DFT results

Crystal, Space group, Case, Method, Remark, E_form [eV/atom], measured
NiTaGe, Pnma, -, HSE06 hybrid DFT, doubtful: it includes the strain energy of another functional's geometry, -0.51, -
potassium metaarsenate, P-1, -, r2SCAN meta-GGA, -, -1.66, -
rhombohedral vanadium(III) oxide, -, -, BEEF-vdW, doubtful: it includes the strain energy of another functional's geometry, -2.29, "formation enthalpy = -1219.6 kJ/mol (rhombohedral, 298 K)"
Zr6C3N, C2, -, PET-OMAD-S (machine-learned potential), -, -1.05, -
In2Ge2ScGaTe6, C2, -, revTPSS, doubtful: it includes the strain energy of another functional's geometry, -0.37, -
SO2, Aea2, -, PBEsol+D3(BJ), doubtful: it includes the strain energy of another functional's geometry, -1.12, -
Au2RaO4, I4_1/a, -, r2SCAN meta-GGA, -, -1.16, -
C16H24Cl4N2Pd, C2, -, r2SCAN+rVV10, -, -0.23, -
SnLa2SrN, P4/mmm, -, r2SCAN+rVV10, -, -1.12, -
SnAg6Co, Pmmm, -, r2SCAN meta-GGA, -, 0.04, -
TaCsSb2O8, C2/m, -, GGA-PBEsol, -, -1.78, -
CaKRbO2, I4mm, -, r2SCAN meta-GGA, -, -1.41, -
CoCaRbBr5, C2/c, -, r2SCAN+U+rVV10, -, -1.60, -
AlHf4Si, P4/mcc, -, r2SCAN meta-GGA, -, -0.55, -
Na2V(CO3)(SO4), P21/m, -, r2SCAN+U, -, -1.93, -
RuSbAs, P2_1/c, -, r2SCAN meta-GGA, -, -0.28, -
kesterite SnZnCuAgSe4, -, -, r2SCAN+rVV10, -, -0.43, -
Fe5Rh6Pt, Cmmm, -, r2SCAN meta-GGA, -, -0.19, -
AlIr2NbLa, I-4m2, -, r2SCAN meta-GGA, -, -0.81, -
In4AgRh3, R-3m, -, r2SCAN meta-GGA, -, -0.36, -
SbBrCl3, P1, -, optB86b-vdW, -, -0.79, -
TiZrInN, P63/mmc, random alloy, r2SCAN meta-GGA, -, -1.18, -
Pb2Cs3I2Br5, I4/mmm, -, r2SCAN+rVV10, -, -1.49, -
RuFe3Ta4, P4/mmm, -, r2SCAN meta-GGA, -, -0.15, -
Yb2MgReO6, P21/c, -, r2SCAN meta-GGA, -, -2.84, -
Mg6CoFe16CrO31N, P1, -, r2SCAN meta-GGA, -, -1.89, -
In4Ni2YSr, Amm2, -, r2SCAN meta-GGA, -, -0.44, -
Ga3InAsSb3, R3m, -, DFT-LDA, doubtful: it includes the strain energy of another functional's geometry, -0.10, -
RuPaCrO6, P-31c, -, r2SCAN+U, -, -2.42, -
BaSrTi2O6, Fm-3m, -, r2SCAN0, -, -3.47, -
Na8OI3Br3, R-3m, -, r2SCAN+rVV10, -, -1.55, -
AlGaF6, R-3, -, r2SCAN meta-GGA, -, -3.38, -